{"formula": "Ga₂BiCaO₆", "sg": "No. 146", "xc": "r2SCAN", "E above hull [meV per atom]": 77, "E_coh [eV per atom]": 4.69, "mass density [g/cm^3]": 6.96, "DFT+SOC formation energy [eV per atom]": -1.939}